DFT results

YAuIn3 in I4mm
functional: r2SCAN meta-GGA
zz component of the Y electric-field-gradient tensor in its principal axis system: 5.91 ×10²¹ V/m²
EFG asymmetry (Y): 0.00

tetragonal Ca$_2$CuSn in P4/mmm
functional: r2SCAN meta-GGA
enthalpy of formation: -0.36 eV atom⁻¹